Simulation summary

We ran DFT-r2SCAN on Ca2Rh3IrSb4 in P-4m2 and found that its volume of the unit cell is 211.9 Å³ and its number of atoms in the cell is 10.
When hexagonal barium zirconium selenide is calculated with r²SCAN+rVV10, the unit cell volume is 283.1 Å³, the number of atoms in the cell is 10 and the volume per atom is 28.31 Å³.
We ran DFT-r2SCAN on strontium selenate (SrSeO4) in Pbcn and found that its unit cell volume is 334.3 Å³ and its number of formula units Z is 4.
We ran DFT (LDA) on PbSi7C8 in R3m and found that its conventional cell volume (hexagonal axes) is 526.5 Å³, its number of formula units Z is 3 and its volume per atom is 10.97 Å³.